Simulation summary

Formula  Space group  Method  Result
Ra2P2PoS5  No. 2  r2SCAN+D4  cell volume (20 atoms) 583.8 Å³; volume per atom 29.19 Å³
LiAuH2S2  No. 6  PET-OMAD-S (machine-learned potential)  cell volume 92.35 Å³; number of formula units Z 1; volume per atom 15.39 Å³